First-principles data

HSE06 run on molybdenite (molybdenum(IV) sulfide) [No. 194], niobium–chlorine defect pair (Nb(Mo)–Cl(S)) finished: ε(0/-1) − E_v = 1.37 eV, E_c − ε(0/-1) = 0.07 eV
HSE06 run on Hg₄SnPb₃S₄ (mercury tin lead sulfide) [No. 156] (remark: doubtful: it relaxed to a cell whose proportions differ from the given one's by over 8%) finished: conduction-band effective mass = 0.26 m0